Computed values

## Tl₂VF₆ (Fm3̄m)
PBEsol+SOC results
remark: another spin order may be lower
magnetic moment per formula unit: 1.00 μB

## Sr24Hf5SnO36 (P-3)
DFT (r2SCAN) results
magnetic moment: 0.00 μB per formula unit

## Li₄Mn₃Ti₃Sn₂O₁₆ (Cm)
r2SCAN+U results
total spin moment: 5.00 μB per formula unit

## Bi₂V₂O₇ (Fd3̄m)
DFT (r2SCAN) results
remark: another spin order may be lower
total spin moment: 2.00 μB/formula unit

## Pd₂TlIn₂ (P3̄m1)
DFT-PBE results
net magnetic moment: 0.00 μB per formula unit

## FeInO₄ (P2₁/c)
hybrid DFT (HSE06) results
remark: another spin order may be lower
magnetic moment: 3.00 μB/formula unit

## Ba₄Co₂Sb₂O₉ (Fmmm)
PBE+U results
remark: another spin order may be lower
total spin moment: 4.9 μB/formula unit

## Pd₂Bi (Cmc2₁)
r2SCAN+rVV10 results
magnetic moment: 0.00 μB/formula unit

## SrRuS₃ (Pnma)
DFT-PBEsol results
remark: another spin order may be lower
net magnetic moment: 0.62 μB per formula unit

## ZnMnIn₂F₆ (Fm3̄m)
r2SCAN+U results
magnetic moment: 0.00 μB per formula unit

## TiGe (Fm3̄m)
DFT (r2SCAN) results
total spin moment: 0.00 μB per formula unit

## MnPtAgPb (F4̄3m)
DFT-PBE results
remark: another spin order may be lower
total spin moment per formula unit: 4.24 μB

## Re3CoB3 (Cmcm)
DFT (r2SCAN) results
net magnetic moment: 0.00 μB/formula unit

## Fe₂Ag₃Ge (P6₃/mmc)
rev-vdW-DF2 results
remark: another spin order may be lower
magnetic moment: 5.79 μB/formula unit

## KAgI2 (I-42d)
r2SCAN+rVV10 results
total magnetic moment: 0.00 μB/formula unit

## Sc₂TiB₄N (R3̄m)
DFT-PBEsol results
total magnetic moment: 0.00 μB/formula unit